Computed values

orthorhombic TiSi(110)/rhombohedral Bi(01-12) junction by r2SCAN+rVV10 => ideal work of separation (W_sep) 1.18 J m⁻², minimum interfacial distance 2.72 Å, CPD 0.277 eV